crystal, space group, theory, remark, result
CsTbS2, "P6_3/mmc, No. 194", r2SCAN+rVV10, 4f levels left out, computed VBM–CBM gap 2.5 eV
PaVCl6, C2/m, HSE, -, max. abs. magnetic moment per V atom (within atomic spheres) 2.47 Bohr magnetons; max. abs. magnetic moment per Pa atom (within atomic spheres) 0.94 Bohr magnetons